Simulation summary

r²SCAN+SOC predicts that SrCaMnNbO6 in I-4m2 has a magnetocrystalline anisotropy coefficient of 1.19 MJ/m³ and a MCA energy of 0.92 meV per magnetic atom.

HSE06 gives K on C's site in 4H-SiC in P63mc (site 2b at 1/3 2/3 0.44) (remark: further charges may be stable) a (+2/+1) charge transition level above the VBM of 1.55 eV, a (+2/+1) charge transition level below the CBM of 1.59 eV, a (+1/0) charge transition level above the VBM of 2.21 eV, a (+1/0) charge transition level below the CBM of 0.93 eV, a (0/-1) charge transition level above the VBM of 2.50 eV and a (0/-1) charge transition level below the CBM of 0.64 eV.